Calculated properties

## Sr3BaLi4P4 [C2/m, monoclinic]
DFT (PBEsol) results
remark: doubtful: differences from other cells or methods may come from unequal k-meshes, smearings or other settings
average linear CTE at room temperature: 13.30 ppm/°C
mean Gruneisen parameter ⟨γ⟩ (300 K): 1.097